With PBEsol, we obtain for tetragonal Al2Cu4Ru (#107) a unit-cell volume of 178.9 Å³ and a number of atoms in the cell of 14.
With PBE, we obtain for rhombohedral Cr2Fe15Sm2 (#166) a unit cell volume (hexagonal axes) of 755.2 Å³ and a number of formula units Z of 3.
With PBE, we obtain for tetragonal ordered PbHf0.5Zr0.5O3 (#123) a conventional cell volume of 145.0 Å³ and a number of atoms in the cell of 10.
With rMS-RPBEl, we obtain for trigonal CLu2 (#164) a volume of the conventional unit cell (Z = 1) of 63.87 Å³.